CdBiS2I [C2/m] was studied in PET-OMat-S (machine-learned potential), where its volume of the unit cell (Z = 4) equals 564.1 Å³.